- Zn₂Au₂ZrSc (#164): DFT-r2SCAN reflectivity for light of wavelength 450 nm 53 %, reflectivity for light of wavelength 550 nm 52 %, reflectivity for light of wavelength 633 nm 53 %, reflectivity for light of wavelength 650 nm 53 %
- RbIn2AcBr6 (R3): DFT-HSE06 calculated smallest direct gap 4.10 eV, calculated band gap including spin-orbit coupling 3.84 eV, calculated spin-orbit-corrected direct band-gap energy 4.00 eV
- Pb₂GeSe₂Te (#156): GW (G₀W₀@HSE06) calculated bandgap 1.07 eV
- CdCu₂SiSe₂S₂ (#42), T/K = 600: DFT-r2SCAN 50% quantile of the κ_L-weighted phonon frequency distribution 29 cm^-1, 90% quantile of the κ_L-weighted phonon frequency distribution 64 cm^-1